composition & method & heat of fusion [eV/atom] \\
\hline
Br (Cmce, A14) & experiment & 0.0548 \\
N (β) & experiment & 0.003735 \\
F (β) & experiment & 0.00264 \\